{"formula": "CaScCo2Pb2", "sg": "P-3m1", "xc": "r²SCAN", "lowest zone-center optical phonon frequency (negative if imaginary) [cm⁻¹]": 79.71}
{"formula": "NiRhIr2", "sg": "I-4m2", "xc": "r²SCAN", "R(450 nm) [%]": 75, "R(550 nm) [%]": 76, "R(633 nm) [%]": 76, "R(650 nm) [%]": 77}
{"formula": "TaSi5Mo2Ru4", "sg": "I4/mmm", "xc": "GGA-PBEsol", "lowest zone-center optical phonon frequency (negative if imaginary) [cm⁻¹]": 93.27}
{"formula": "AgNb2Se4", "sg": "P3m1", "xc": "r²SCAN+rVV10", "density of states at the Fermi level [per eV per atom]": 0.50}